DFT results

formula; symmetry; system; method; remark; result
CuGaLaRhSn; P4/nmm, No. 129; Sn-119 Mossbauer data; DFT-r2SCAN; -; "isomer shift against CaSnO3 or SnO2 (Sn) 1.66 mm/s; quadrupole splitting (Sn) 0.76 mm/s; field gradient Vzz (Sn) -9.18 ×10²¹ V/m²; field gradient's asymmetry (Sn) 0.00"
LiMo2Na3O6; P-1, No. 2; -; DFT-HSE06; -; calculated least direct gap 1.95 eV
C12H12CdCl2N2O2; P-1, No. 2; vacancy on the N sublattice (V_N); r2SCAN+rVV10 with HSE06 band edges; -; "zero phonon line (electron capture at charge +1) 1.84 eV; relaxation energy (electron capture at charge +1) 0.35 eV; mean phonon energy (electron capture at charge +1) 134 meV; classical barrier to nonradiative capture (electron capture at charge +1) 1.58 eV; emission peak if radiative (electron capture at charge +1) 1.49 eV"
CaIn2S4; P4_122, No. 91; -; DFT-r2SCAN; -; distance to the next valence band 0.00 eV
Al6HfOs3Ti2; Imm2, No. 44; -; DFT-HSE06; -; calculated band gap 0.58 eV
Li4Te8UY3; R-3m, No. 166; -; r2SCAN+rVV10; -; sizes of spin moments (with spin-orbit coupling, U) 2.57 μB
phenakite-type LiO4PZn; -; -; DFT-r2SCAN; -; "mean Bader charge (Li) 0.90 e; mean Bader charge (Zn) 1.40 e; mean Bader charge (P) 3.88 e; mean Bader charge (O) -1.55 e"
La3O12RuSr3Zn2; Cm, No. 8; -; DFT-r2SCAN; -; distance to the next valence band of its spin 0.40 eV
C6H7ClIN; Pca2_1, No. 29; -; r2SCAN+rVV10; -; "mean Bader charge (C) 0.00 e; mean Bader charge (H) 0.26 e; mean Bader charge (N) -1.21 e; mean Bader charge (I) 0.14 e; mean Bader charge (Cl) -0.74 e"
Ga2Pt2ScSr; P-3m1, No. 164; -; DFT-r2SCAN; -; "elastic constant (C11) 170 GPa; elastic constant (C12) 95.2 GPa; elastic constant (C13) 51.0 GPa; elastic constant (C33) 101 GPa; elastic constant (C44) 22.1 GPa; elastic constant (C14) 0.6 GPa"
MoSb2Y6; P-62m, No. 189; -; r2SCAN+rVV10; -; net magnetic moment 0.08 μB/atom
LiMoO2; R-3m, No. 166; -; r2SCAN+U; -; volume 10.2 Å³/atom
CoO4Zn2; P4_122, No. 91; T/K = 600; r2SCAN+U; -; "lattice thermal conductivity (a) 5.6 W/(m K); lattice thermal conductivity (b) 5.6 W/(m K); lattice thermal conductivity (c) 6.2 W/(m K)"
TaWZr2C4; P2/m; -; PET-OMat-S (machine-learned potential); without LO-TO splitting; highest zone-center phonon frequency 689 cm-1
Hg3S3TeZn; R3m, No. 160; -; PET-MAD-S 1.6 (machine-learned potential); -; "shear modulus (Hill average) 17.21 GPa; Young's modulus (Hill average) 46.39 GPa; elastic constant C11 73.51 GPa; elastic constant C12 34.19 GPa; elastic constant C13 38.11 GPa; elastic constant C33 92.16 GPa"
Ga3MoZr4; I4/mcm, No. 140; external pressure of 4 GPa; HSE12s; -; volume 18.2 Å³/atom